tetragonal HfZnGe<sub>2</sub> in P4/nmm, #129 | r²SCAN | absolute value of eQV_zz/h at the zinc nucleus: 0.211 MHz | highest pure quadrupole resonance frequency of zinc: 0.063 MHz
tetragonal Au<sub>6</sub>ZnGe in I4/mmm, #139 | r²SCAN | absolute value of eQV_zz/h at the germanium nucleus: 19.1 MHz | highest pure quadrupole resonance frequency of germanium: 3.18 MHz
V2Pd9Al in P4/mmm | r²SCAN | absolute value of eQV_zz/h at the aluminum nucleus: 0.343 MHz | highest pure quadrupole resonance frequency of aluminum: 0.103 MHz
orthorhombic Pd<sub>8</sub>Bi<sub>2</sub>S in Immm, #71 | r²SCAN | absolute value of eQV_zz/h at the sulfur nucleus: 2.29 MHz | highest pure quadrupole resonance frequency of sulfur: 1.25 MHz
tetragonal Ca<sub>2</sub>Sc<sub>2</sub>Si<sub>2</sub>O in I4/mmm, #139 | r²SCAN | absolute value of eQV_zz/h at the scandium nucleus: 12.7 MHz | highest pure quadrupole resonance frequency of scandium: 2.63 MHz | electric field gradient V<sub>zz</sub> at Si: -0.57 ×10²¹ V/m² | quadrupole asymmetry parameter for silicon: 0.00 | electric field gradient V<sub>zz</sub> at O: 0.58 ×10²¹ V/m² | quadrupole asymmetry parameter for oxygen: 0.00
orthorhombic Zr<sub>3</sub>Ir<sub>2</sub>CuZnAl<sub>2</sub> in Amm2, #38 | r²SCAN | absolute value of eQV_zz/h at the zinc nucleus: 7.66 MHz | highest pure quadrupole resonance frequency of zinc: 2.04 MHz | electric field gradient V<sub>zz</sub> at Al: 1.47 ×10²¹ V/m² | quadrupole asymmetry parameter for aluminum: 0.87 | absolute value of eQV_zz/h at the aluminum nucleus: 5.21 MHz | highest pure quadrupole resonance frequency of aluminum: 1.41 MHz
HfZrB4 in Pmmm | r²SCAN | absolute value of eQV_zz/h at the zirconium nucleus: 18.0 MHz | highest pure quadrupole resonance frequency of zirconium: 5.38 MHz
orthorhombic V<sub>2</sub>MoCr<sub>3</sub> in Cmmm, #65 | r²SCAN | absolute value of eQV_zz/h at the molybdenum nucleus: 0.283 MHz | highest pure quadrupole resonance frequency of molybdenum: 0.082 MHz
monoclinic ZrCu<sub>3</sub>Ga in P2<sub>1</sub>/m, #11 | r²SCAN | absolute value of eQV_zz/h at the gallium nucleus: 18.1 MHz | highest pure quadrupole resonance frequency of gallium: 10.1 MHz
VOCl in Pmmn | r2SCAN+U+rVV10 | absolute value of eQV_zz/h at the oxygen nucleus: 1.22 MHz | highest pure quadrupole resonance frequency of oxygen: 0.365 MHz | electric field gradient V<sub>zz</sub> at Cl: -5.66 ×10²¹ V/m² | quadrupole asymmetry parameter for chlorine: 0.14 | absolute value of eQV_zz/h at the chlorine nucleus: 11.2 MHz | highest pure quadrupole resonance frequency of chlorine: 5.61 MHz
hexagonal La<sub>3</sub>Mg<sub>3</sub>IrAu<sub>2</sub> in P-62m, #189 | r²SCAN | absolute value of eQV_zz/h at the magnesium nucleus: 5.21 MHz | highest pure quadrupole resonance frequency of magnesium: 1.51 MHz
tetragonal PrZnSbO in P4/nmm, #129 | r²SCAN | absolute value of eQV_zz/h at the antimony nucleus: 42.5 MHz | highest pure quadrupole resonance frequency of antimony: 12.7 MHz | electric field gradient V<sub>zz</sub> at O: 0.115 ×10²¹ V/m² | quadrupole asymmetry parameter for oxygen: 0.00 | absolute value of eQV_zz/h at the oxygen nucleus: 0.071 MHz | highest pure quadrupole resonance frequency of oxygen: 0.021 MHz
rhombohedral Na<sub>3</sub>LiFeH<sub>6</sub> in R-3m, #166 | r²SCAN | absolute value of eQV_zz/h at the hydrogen nucleus: 0.049 MHz | highest pure quadrupole resonance frequency of hydrogen: 0.039 MHz
hexagonal HfZnIn in P-6m2, #187 | r²SCAN | absolute value of eQV_zz/h at the zinc nucleus: 3.47 MHz | highest pure quadrupole resonance frequency of zinc: 1.04 MHz | electric field gradient V<sub>zz</sub> at In: 8.04 ×10²¹ V/m² | quadrupole asymmetry parameter for indium: 0.00 | absolute value of eQV_zz/h at the indium nucleus: 150 MHz | highest pure quadrupole resonance frequency of indium: 25.0 MHz
La4Sb2N2Se in C2/m | r2SCAN+rVV10 | absolute value of eQV_zz/h at the nitrogen nucleus: 0.539 MHz | highest pure quadrupole resonance frequency of nitrogen: 0.453 MHz | electric field gradient V<sub>zz</sub> at Se: -2.23 ×10²¹ V/m² | quadrupole asymmetry parameter for selenium: 0.97
monoclinic C<sub>4</sub>H<sub>8</sub>ClCuOS in P2<sub>1</sub>/c, #14 | r2SCAN+rVV10 | absolute value of eQV_zz/h at the oxygen nucleus: 11.4 MHz | highest pure quadrupole resonance frequency of oxygen: 3.06 MHz | electric field gradient V<sub>zz</sub> at S: -16.9 ×10²¹ V/m² | quadrupole asymmetry parameter for sulfur: 0.60 | absolute value of eQV_zz/h at the sulfur nucleus: 28.4 MHz | highest pure quadrupole resonance frequency of sulfur: 15.0 MHz